First-principles data

compound & space group & lab value & theory & remark & result \\
\hline
Mg$_{5}$AuGa$_{4}$ & P4/mmm, no. 123 & - & r2SCAN & - & Au 5d PDOS at E$_{F}$ (states/eV/Au atom) 0.049; Ga 4s PDOS at E$_{F}$ (states/eV/Ga atom) 0.11; Ga 4p PDOS at E$_{F}$ (states/eV/Ga atom) 0.44 \\
Ti$_{6}$Ru$_{5}$Ga & Immm, no. 71 & - & r2SCAN & - & mean atomic volume 15 Å^3/atom \\
ZrCo & Pnma, no. 62 & - & r2SCAN & - & size of the Co NMR quadrupolar coupling C$_{Q}$ 36.0 MHz; highest zero-field quadrupole resonance frequency of the Co nuclei 7.46 MHz \\
Co$_2$NdB$_2$ & P2$_1$/c & - & r2SCAN & - & ρλ along the worst axis 51.5 ×10⁻¹⁶ Ω m² \\
AgSc$_{6}$S$_{4}$ & Cmcm, no. 63 & - & r2SCAN & - & V$_{zz}$ at the Ag nucleus -7.39 ×10²¹ V/m²; (V$_{xx}$ − V$_{yy}$)/V$_{zz}$ at the Ag site 0.28 \\
Tl3AsS4 & Pnma & band gap = 1.8 eV & HSE06 & - & calculated minimum direct energy gap 2.71 eV \\
VCoNi$_{2}$ & P4/mmm, no. 123 & - & r2SCAN & - & ω$_{p}$ 3.62 eV; root-mean-square Fermi velocity 3.01 ×10⁵ m/s; product of resistivity and mean free path 13.8 ×10⁻¹⁶ Ω m²; plasma frequency along the direction where it is lowest 3.48 eV; Drude plasma energy (maximum over directions) 3.89 eV; resistivity × MFP along the best axis 12.7 ×10⁻¹⁶ Ω m² \\
Na$_{11}$Li$_{5}$Ba$_{14}$N$_{6}$ & F$\bar{4}$3m, no. 216 & - & r2SCAN & - & number of interstitial electrons per formula unit 4.44 \\
FePt$_{2}$ & I4/mmm, no. 139 & - & r2SCAN & - & ω$_{p}$ 7.10 eV; root-mean-square Fermi velocity 6.98 ×10⁵ m/s; product of resistivity and mean free path 7.69 ×10⁻¹⁶ Ω m²; plasma frequency along the direction where it is lowest 5.57 eV; Drude plasma energy (maximum over directions) 7.76 eV; resistivity × MFP along the best axis 6.15 ×10⁻¹⁶ Ω m² \\
Y$_{2}$Zn$_{3}$ & Fdd2, no. 43 & - & r2SCAN & - & magnetic moment per atom 0.1 μB per atom \\
Ba$_{2}$MgBi$_{2}$ & Ibam, no. 72 & - & r2SCAN with spin–orbit coupling & The undoped crystal's own electrons and holes change the coefficient by 10 μV/K or more up to 10¹⁸ per cm³ at 600 K and up to 10¹⁹ at 900 K, and the second set's often at heavier doping and lower temperature too. Those values hang on the gap, and on giving electrons and holes the same relaxation time. r2SCAN usually makes a gap too narrow. HSE06 gives these bands a gap of 0.51 eV & undoped a-axis Seebeck coefficient at 300 K -33 μV/K; undoped a-axis Seebeck coefficient at 600 K 9 μV/K; undoped a-axis Seebeck coefficient at 900 K -37 μV/K; thermoelectric power of the undoped crystal parallel to the b axis at 300 K 87 μV/K; thermoelectric power of the undoped crystal parallel to the b axis at 600 K -59 μV/K; thermoelectric power of the undoped crystal parallel to the b axis at 900 K -99 μV/K \\
GaAlO$_{3}$ & Pna2$_{1}$, no. 33 & - & r2SCAN & - & √⟨u²⟩ per Cartesian component for Ga at 0 K 0.036 Å; √⟨u²⟩ per Cartesian component for Al at 0 K 0.042 Å; √⟨u²⟩ per Cartesian component for O at 0 K 0.051 Å \\
AgYPd$_{2}$ & P4/mmm, no. 123 & - & TM & - & mean atomic volume 18 Å^3/atom \\
ScAsO$_{3}$ & R3m, no. 160 & - & r2SCAN & - & largest thickness-shear coupling k² 15.7 %; highest e$_{31}$,f under substrate clamping 0.69 C/m2; maximum thin-film energy harvesting figure of merit 5.3 GPa \\
Ga$_{2}$AlCrO$_{6}$ & R3, no. 146 & - & r2SCAN+U & - & calculated hydrostatic deformation potential of the lowest direct gap (dE/d ln V) -3.72 eV; d ln M/d ln V 0.15; bulk modulus −V(∂P/∂V) 239 GPa \\
Ga4TeS3H4 & P1 & - & r2SCAN+D3(BJ) & - & hole conductivity effective mass (directional harmonic mean) 0.330 mₑ; frequency of the highest optical mode at Γ in the computed cell 4358 1/cm \\
Ca$_{2}$AgIrO$_{6}$ & P1, no. 1 & - & r2SCAN & - & modulus of rigidity (G) 33.9 GPa; tensile modulus 91.1 GPa; negative ratio of transverse to axial strain 0.35; mass density 6.11 g cm⁻³; bulk modulus −V(∂P/∂V) 89.3 GPa; universal anisotropy factor A$_{U}$ 0.94 \\
Li$_{3}$NiCo$_{2}$O$_{6}$ & C2/m, no. 12 & - & r2SCAN+U & - & m$_{e}$*[010] 1.6 mₑ; effective electron mass at 5° to the c direction 1.9 mₑ; effective mass of electrons at an angle of 5° to the normal of the (100) plane 21 mₑ \\
SnSiO$_{4}$ & Cc, no. 9 & - & optB88-vdW & doubtful & hole conductivity effective mass (directional harmonic mean) 4.248 mₑ \\
CsYbI$_{3}$ & Pnma, no. 62 & - & r2SCAN+rVV10 & - & mean Bader charge on cesium atoms 0.83 e; mean Bader charge on ytterbium atoms 1.48 e; mean Bader charge on iodine atoms -0.77 e \\
ThV$_{2}$O$_{6}$(SeO$_{3}$) & Pbcm, no. 57 & - & r2SCAN & - & C11 185 GPa; C12 76.3 GPa; C13 79.4 GPa; C22 158 GPa; C23 55.3 GPa; C33 217 GPa \\
Ag$_{3}$SbS$_{4}$ & Pmn2$_{1}$, no. 31 & - & r2SCAN with spin–orbit coupling & The undoped crystal's own electrons and holes change the coefficient by 10 μV/K or more up to 10¹⁸ per cm³ at 600 K and up to 10¹⁹ at 900 K, and the second set's often at heavier doping and lower temperature too. Those values, of which some even have their sign reversed, hang on the gap, and on giving electrons and holes the same relaxation time. r2SCAN usually makes a gap too narrow. HSE06 gives these bands a gap of 1.20 eV & intrinsic Seebeck coefficient at 300 K -652 μV/K; intrinsic Seebeck coefficient at 600 K -344 μV/K; intrinsic Seebeck coefficient at 900 K -232 μV/K \\
Sc4AuGa3 & P4/mmm & - & SOGGA & - & DOS near E$_{F}$ (about ±0.2 eV) 0.736 states/eV per atom \\
Sm2MnTiO6 & P21/c & - & r2SCAN+U & - & √⟨u²⟩ per Cartesian component for Sm at 298 K 0.071 Å; √⟨u²⟩ per Cartesian component for Mn at 298 K 0.072 Å; √⟨u²⟩ per Cartesian component for Ti at 298 K 0.064 Å; √⟨u²⟩ per Cartesian component for O at 298 K 0.081 Å \\